| compound | symmetry | case | method | remark | result | experiment |
|---|---|---|---|---|---|---|
| monoclinic NaTl4Cl5 | C2/m, no. 12 | - | r²SCAN+rVV10 | - | energy offset between the first and second valence bands 0.16 eV | - |
| tetragonal MnFe6CoRhPt | P4mm, no. 99 | (103) face | r2SCAN | - | specific surface energy 2.37 J m-2 | - |
| a-TeO (atomic ratio Te:O = 33.3:66.7) | - | electrons trapped by the film itself | HSE06 | this method failed its lab check; a learned potential made the glass | standard deviation of the (0/-1) charge transition level above the VBM across sites 0.13 eV; standard deviation of the (-1/-2) charge transition level above the VBM across sites 0.24 eV; standard deviation of the (0/-2) charge transition level above the VBM across sites 0.12 eV | - |
| monoclinic La8Zn2Ga | C2/m, no. 12 | - | r2SCAN | - | elastic shear modulus 12.0 GPa; modulus of elasticity 32.4 GPa; Poisson's ratio 0.35; density 6.41 g/cm^3; inverse volume compressibility 34.2 GPa; universal anisotropy index (5G_V/G_R + K_V/K_R − 6) 3.1 | - |
| orthorhombic Sr2Ga3 | Fdd2, no. 43 | - | r2SCAN | - | ⟨V_Bader⟩(Sr) 21.1 Å^3; ⟨V_Bader⟩(Ga) 29.6 Å^3 | - |
| monoclinic AgCuSe | Cm, no. 8 | - | r2SCAN | - | conduction-band effective mass along b 0.25 m₀; electron effective mass at 12° from the normal to the ab plane 0.26 m₀; electron m* at 12° relative to the a axis 0.41 m₀ | - |
| orthorhombic LaRu2GeC | Cmcm, no. 63 | - | r2SCAN | - | unscreened Drude ħω_p 3.33 eV; smallest eigenvalue of the unscreened plasma frequency tensor 2.62 eV; lowest plasmon energy ħω_pl 9.37 eV; absorptance averaged over the solar spectrum in the opaque limit 47 %; luminous transmittance of a 10 nm thick film 28 %; hyperbolic bandwidth 0.00 eV | - |
| orthorhombic BaCrO4 | Pnma, no. 62 | - | rev-vdW-DF2 | - | formation energy per atom -2.59 eV/atom | formation enthalpy = -348.8 kcal/mol (298 K) |
| CaTl2I4 | C2/m | at 3 GPa | LDA | - | atomic volume 32.6 Å³/atom | - |
| trigonal K3MgNi2F9 | P-3m1, no. 164 | - | r²SCAN+U | - | average spin moment m_s per Ni site including the moments it induces 2 μ_B | - |
| RbNa2PO4 | I-42m | - | r²SCAN shifted to the HSE06 gap | - | long-wavelength index of refraction 1.54; ε_inf 2.36; refractive index n (λ = 589 nm) 1.55; optical anisotropy Δn in the long-wavelength limit 0.006; double refraction for 589 nm light 0.006; V-number 72 | - |
| rhombohedral BaSr(SeO3)2 | R-3, no. 148 | - | r²SCAN shifted to the HSE06 gap | - | long-wavelength index of refraction 1.77; ε_inf 3.15; refractive index n (λ = 589 nm) 1.80; optical anisotropy Δn in the long-wavelength limit 0.136; double refraction for 589 nm light 0.145; V-number 40 | - |